DFT results

Calculations on Zr3Cu4Ga2 (space group C2/m) with r²SCAN yield a mean atoms-in-molecules (AIM) basin volume for Zr of 14.7 Å^3, a mean atoms-in-molecules (AIM) basin volume for Cu of 16.3 Å^3 and a mean atoms-in-molecules (AIM) basin volume for Ga of 18.0 Å^3.
With r²SCAN, we obtain for Y7Mg (space group Fm-3m) a mean atoms-in-molecules (AIM) basin volume for Y of 30.1 Å^3 and a mean atoms-in-molecules (AIM) basin volume for Mg of 36.5 Å^3.